First-principles data

## LaF in C2
DFT (r2SCAN) results
mass per unit volume: 6.04 g/cm^3
decomposition energy ΔE_d (compound minus competing phases): 33 meV atom⁻¹
cohesion energy: 5.38 eV per atom
DOS(E_F): 0.36 per eV per atom

## ordered Sn0.125Si0.875 in Cmcm
r²SCAN+rVV10 results
mass per unit volume: 3.05 g/cm^3
decomposition energy ΔE_d (compound minus competing phases): 72 meV atom⁻¹
cohesion energy: 4.58 eV per atom
DOS(E_F): 0.13 per eV per atom

## GaAl6Sb4As3 in R3m
DFT (r2SCAN) results
mass per unit volume: 4.226 g/cm^3
average nearest-neighbor distance: 2.542 Å
length of lattice vector a: 4.214 Å
c-axis length: 72.32 Å
mean distance between the antimony site and the 4 closest atoms: 2.627 Å

## a-In-Sn-Zn-O (cation ratio In:Sn:Zn = 56:24:20)
r²SCAN+rVV10 results
remark: a learned potential made the glass
dens.: 6.65 g/cm^3